crystal	space group	method	result
Ra3MnThS6	R-3c	r2SCAN+rVV10	sizes of spin moments (with spin-orbit coupling, Mn) 4.36 μB
NaPb2CeS4	P2/m	r2SCAN+rVV10	sizes of spin moments (with spin-orbit coupling, Ce) 0.94 μB
CuV4Te8	F-43m, No. 216	r2SCAN+rVV10	sizes of spin moments (with spin-orbit coupling, V) 1.77 μB; net spin moment (with spin-orbit coupling) 6.89 μB per formula unit
AcScPuO6	P-31c, No. 163	r2SCAN+U	sizes of spin moments (with spin-orbit coupling, Pu) 1.96 μB; net spin moment (with spin-orbit coupling) 1.92 μB per formula unit